At the DFT-PBEsol level, BaMnO2 (space group Cmcm) shows a cell volume V (Z = 4) of 261.5 Å³ and a volume per atom of 16.35 Å³.
At the DFT-r2SCAN level, Ca1 Hf7 O15 (space group P1, #1) shows a cell volume (Z = 2) of 536.8 Å³.
At the r2SCAN+D3(BJ) level, Mg2 O3 Zn1 (space group Immm, #71) shows a volume of the conventional unit cell (12 atoms) of 111.7 Å³.
According to DFT-PBEsol, Au1 Ga1 Se4 Sn1 (space group I-4, #82) has a cell volume of 358.9 Å³ and a number of atoms in the cell of 14.
According to DFT-PBEsol, Au1 Ni1 O2 (space group P63/mmc, #194) has a conventional cell volume of 89.22 Å³ and a number of atoms in the cell of 8.
According to r2SCAN+rVV10, RbPaAs2 (space group R-3m) has a unit cell volume (hexagonal axes) of 372.2 Å³, a number of atoms in the cell of 12 and a volume per atom of 31.02 Å³.
At the DFT-r2SCAN level, Ti3V2Mo3C8 (space group P63/mmc) shows a cell volume of 314.2 Å³ and a number of formula units Z of 2.
At the DFT-r2SCAN level, NbPSe (space group Immm) shows a unit cell volume of 211.1 Å³, a number of formula units Z of 4 and a volume per atom of 17.59 Å³.
According to BEEF-vdW, C3 Hf1 W2 (space group P-3m1, #164) has a volume of the unit cell of 66.41 Å³ and a number of formula units Z of 1.
At the PET-OMAD-S (machine-learned potential) level, Al2 Pd1 Si2 (space group P-3m1, #164) shows a unit cell volume of 83.85 Å³ and a number of formula units Z of 1.
According to DFT-r2SCAN, Cu3 Mn1 Zr4 (space group P4/mmm, #123) has a cell volume V (Z = 1) of 142.0 Å³ and a volume per atom of 17.75 Å³.
According to DFT-PBEsol, Ga1 Ni3 Sc2 (space group P63/mmc, #194) has a unit cell volume of 166.7 Å³ and a number of atoms in the cell of 12.